Calculated properties

compound; space group; system; functional; remark; calculated bandgap energy [eV]
ordered AuBr1.5Cl0.5; Pm; 4 GPa; HSE06+D3(BJ); doubtful: the run may have ended in a false, metastable or unconverged electronic or spin state; 0.0